r2SCAN gives Pr6Zn5 in I4/mmm a volume of the unit cell of 581.7 Å³ and a number of formula units Z of 2.
PBE predicts that Ga3LaRu2 in P6/mmm has a volume of the unit cell of 109.5 Å³ and a number of formula units Z of 1.
HSE06 gives Al3Cd3O2SSb3 in Cm a volume of the unit cell of 576.1 Å³ and a number of formula units Z of 2.
PBEsol gives Ge2Si3 in C2/m a volume of the unit cell (20 atoms) of 423.2 Å³ and a volume per atom of 21.16 Å³.